- trigonal Cs2ReF6 (cesium hexafluororhenate(IV)) (space group P-3m1): mBJ (remark: other calculations of this phase find no net moment) magnetic moment 3.00 μB per formula unit